[r2SCAN] La2Ir4Ga3Ge (P-4m2, no. 115): convex hull distance ΔE_hull = 27 meV per atom, cohesive energy (E_coh) = 5.69 eV/atom, DOS(EF) = 0.53 per eV per atom, γ_bare = 12.5 mJ/(mol K²), crystallographic density Dx = 11.66 g/cm3, DFT+SOC formation energy = -0.805 eV/atom
[r2SCAN] CrNi6Ag (P4/mmm, no. 123): convex hull distance ΔE_hull = 146 meV per atom, cohesive energy (E_coh) = 4.14 eV/atom, DOS(EF) = 1.05 per eV per atom, γ_bare = 19.76 mJ/(mol K²), crystallographic density Dx = 9.21 g/cm3
[r2SCAN] Ni4Be3Si (R-3m, no. 166): convex hull distance ΔE_hull = 8 meV per atom, cohesive energy (E_coh) = 4.82 eV/atom, DOS(EF) = 0.52 per eV per atom, γ_bare = 9.84 mJ/(mol K²), crystallographic density Dx = 6.49 g/cm3
[r2SCAN] Hf5CrSb2 (I4/mcm, no. 140): convex hull distance ΔE_hull = 16 meV per atom, cohesive energy (E_coh) = 5.45 eV/atom, DOS(EF) = 0.60 per eV per atom, γ_bare = 11.28 mJ/(mol K²), crystallographic density Dx = 11.84 g/cm3, DFT+SOC formation energy = -0.403 eV/atom
[r2SCAN] Zr8Co2Rh (C2/m, no. 12): convex hull distance ΔE_hull = 66 meV per atom, cohesive energy (E_coh) = 5.70 eV/atom, DOS(EF) = 0.65 per eV per atom, γ_bare = 16.9 mJ/(mol K²), crystallographic density Dx = 7.25 g/cm3
[r2SCAN] ScCu2In (P63/mmc): convex hull distance ΔE_hull = 40 meV per atom, cohesive energy (E_coh) = 3.88 eV/atom, DOS(EF) = 0.57 per eV per atom, γ_bare = 5.40 mJ/(mol K²), crystallographic density Dx = 7.10 g/cm3
[r2SCAN] Lu2Sc3S6 (C2/m, no. 12): convex hull distance ΔE_hull = 0.0 meV per atom, cohesive energy (E_coh) = 5.73 eV/atom, DOS(EF) = 0.42 per eV per atom, γ_bare = 10.9 mJ/(mol K²), crystallographic density Dx = 5.14 g/cm3
[r2SCAN+rVV10] Y3Zr3RuBi2 (P-62m, no. 189): convex hull distance ΔE_hull = 97 meV per atom, cohesive energy (E_coh) = 5.34 eV/atom, DOS(EF) = 0.80 per eV per atom, γ_bare = 16.92 mJ/(mol K²), crystallographic density Dx = 7.70 g/cm3, DFT+SOC formation energy = -0.568 eV/atom
[r2SCAN] NbVMn2 (P4/mmm, no. 123): convex hull distance ΔE_hull = 85 meV per atom, cohesive energy (E_coh) = 4.43 eV/atom, DOS(EF) = 0.76 per eV per atom, γ_bare = 7.12 mJ/(mol K²), crystallographic density Dx = 7.29 g/cm3
[r2SCAN] La2Pd6Ge (C2/m): convex hull distance ΔE_hull = 40 meV per atom, cohesive energy (E_coh) = 4.85 eV/atom, DOS(EF) = 0.55 per eV per atom, γ_bare = 11.70 mJ/(mol K²), crystallographic density Dx = 9.59 g/cm3
[r2SCAN] Fe6NiRh5 (Immm, no. 71): convex hull distance ΔE_hull = 41 meV per atom, cohesive energy (E_coh) = 5.17 eV/atom, DOS(EF) = 0.85 per eV per atom, γ_bare = 24.0 mJ/(mol K²), crystallographic density Dx = 9.58 g/cm3
[r2SCAN+rVV10] Y8Ge3SbTe4 (R-3m): convex hull distance ΔE_hull = 0.0 meV per atom, cohesive energy (E_coh) = 5.20 eV/atom, DOS(EF) = 0.16 per eV per atom, γ_bare = 6.1 mJ/(mol K²), crystallographic density Dx = 5.80 g/cm3, DFT+SOC formation energy = -1.466 eV/atom
[r2SCAN] MoRh5Zn4 (P4/mmm): convex hull distance ΔE_hull = 37 meV per atom, cohesive energy (E_coh) = 4.25 eV/atom, DOS(EF) = 0.54 per eV per atom, γ_bare = 12.8 mJ/(mol K²), crystallographic density Dx = 10.7 g/cm3
[r2SCAN] TbNi3Ga2 (P6/mmm, no. 191): convex hull distance ΔE_hull = 11 meV per atom, DOS(EF) = 0.47 per eV per atom, γ_bare = 6.66 mJ/(mol K²), crystallographic density Dx = 8.95 g/cm3
[r2SCAN] La4Ge3 (I-43d, no. 220): convex hull distance ΔE_hull = 0.0 meV per atom, cohesive energy (E_coh) = 4.88 eV/atom, DOS(EF) = 0.03 per eV per atom, γ_bare = 0.42 mJ/(mol K²), crystallographic density Dx = 6.20 g/cm3
[r2SCAN] La5Ir3In2 (I213, no. 199): convex hull distance ΔE_hull = 2 meV per atom, cohesive energy (E_coh) = 5.34 eV/atom, DOS(EF) = 1.11 per eV per atom, γ_bare = 26.2 mJ/(mol K²), crystallographic density Dx = 9.37 g/cm3, DFT+SOC formation energy = -0.747 eV/atom
[r2SCAN] La2Cu7Al3 (P2/m, no. 10): convex hull distance ΔE_hull = 0.0 meV per atom, cohesive energy (E_coh) = 4.16 eV/atom, DOS(EF) = 0.45 per eV per atom, γ_bare = 12.7 mJ/(mol K²), crystallographic density Dx = 6.73 g/cm3
[r2SCAN] Ti2NbIn (P4/mmm): convex hull distance ΔE_hull = 0.0 meV per atom, cohesive energy (E_coh) = 4.75 eV/atom, DOS(EF) = 0.87 per eV per atom, γ_bare = 8.16 mJ/(mol K²), crystallographic density Dx = 6.87 g/cm3
[r2SCAN+rVV10] TlAgSeS (I212121, no. 24): convex hull distance ΔE_hull = 33 meV per atom, cohesive energy (E_coh) = 3.03 eV/atom, DOS(EF) = 0.007 per eV per atom, γ_bare = 0.064 mJ/(mol K²), crystallographic density Dx = 6.55 g/cm3, DFT+SOC formation energy = -0.201 eV/atom
[r2SCAN] La3Ni2Cu9 (Immm, no. 71): convex hull distance ΔE_hull = 48 meV per atom, cohesive energy (E_coh) = 4.15 eV/atom, DOS(EF) = 0.40 per eV per atom, γ_bare = 13.0 mJ/(mol K²), crystallographic density Dx = 7.96 g/cm3
[r2SCAN] Ti6Ir5Ge (C2/m, no. 12): convex hull distance ΔE_hull = 50 meV per atom, cohesive energy (E_coh) = 6.50 eV/atom, DOS(EF) = 0.45 per eV per atom, γ_bare = 12.7 mJ/(mol K²), crystallographic density Dx = 12.23 g/cm3, DFT+SOC formation energy = -0.859 eV/atom
[r2SCAN+rVV10] Ba2ZnInN (P21/m, no. 11): convex hull distance ΔE_hull = 87 meV per atom, cohesive energy (E_coh) = 3.23 eV/atom, DOS(EF) = 0.48 per eV per atom, γ_bare = 5.60 mJ/(mol K²), crystallographic density Dx = 5.37 g/cm3
[r2SCAN] Ni3Pt3Al2 (Pmmm): convex hull distance ΔE_hull = 16 meV per atom, cohesive energy (E_coh) = 5.41 eV/atom, DOS(EF) = 0.44 per eV per atom, γ_bare = 8.24 mJ/(mol K²), crystallographic density Dx = 13.04 g/cm3, DFT+SOC formation energy = -0.624 eV/atom
[r2SCAN] Zr4Fe7Ge6 (Im-3m, no. 229): convex hull distance ΔE_hull = 71 meV per atom, cohesive energy (E_coh) = 5.02 eV/atom, DOS(EF) = 0.37 per eV per atom, γ_bare = 14.6 mJ/(mol K²), crystallographic density Dx = 7.71 g/cm3
[r2SCAN] La2NiRh (Fm-3m): convex hull distance ΔE_hull = 104 meV per atom, cohesive energy (E_coh) = 4.93 eV/atom, DOS(EF) = 0.54 per eV per atom, γ_bare = 5.08 mJ/(mol K²), crystallographic density Dx = 8.11 g/cm3
[r2SCAN] Sc5As4S (I4/m, no. 87): convex hull distance ΔE_hull = 0.0 meV per atom, cohesive energy (E_coh) = 5.18 eV/atom, DOS(EF) = 0.21 per eV per atom, γ_bare = 4.8 mJ/(mol K²), crystallographic density Dx = 4.63 g/cm3
[r2SCAN] Ti6OS2 (C2/m, no. 12): convex hull distance ΔE_hull = 63 meV per atom, cohesive energy (E_coh) = 5.50 eV/atom, DOS(EF) = 0.44 per eV per atom, γ_bare = 9.36 mJ/(mol K²), crystallographic density Dx = 5.00 g/cm3
[r2SCAN+U+rVV10] KCuMnBr5 (C2/c): convex hull distance ΔE_hull = 64 meV per atom, DOS(EF) = 0.08 per eV per atom, γ_bare = 1.44 mJ/(mol K²), crystallographic density Dx = 3.98 g/cm3
[r2SCAN] MnCoGe (P-62m): convex hull distance ΔE_hull = 0.0 meV per atom, cohesive energy (E_coh) = 4.18 eV/atom, DOS(EF) = 0.27 per eV per atom, γ_bare = 1.89 mJ/(mol K²), crystallographic density Dx = 7.86 g/cm3
[r2SCAN+rVV10] Sr4InBi8 (Pmm2): convex hull distance ΔE_hull = 77 meV per atom, cohesive energy (E_coh) = 2.97 eV/atom, DOS(EF) = 0.33 per eV per atom, γ_bare = 10.0 mJ/(mol K²), crystallographic density Dx = 8.10 g/cm3, DFT+SOC formation energy = -0.608 eV/atom
[r2SCAN] ZrZn2Al5 (I4/mmm): convex hull distance ΔE_hull = 95 meV per atom, cohesive energy (E_coh) = 3.49 eV/atom, DOS(EF) = 0.41 per eV per atom, γ_bare = 7.84 mJ/(mol K²), crystallographic density Dx = 4.52 g/cm3
[r2SCAN] Sc2GaS (Cmcm, no. 63): convex hull distance ΔE_hull = 0.0 meV per atom, cohesive energy (E_coh) = 4.89 eV/atom, DOS(EF) = 0.43 per eV per atom, γ_bare = 4.04 mJ/(mol K²), crystallographic density Dx = 4.25 g/cm3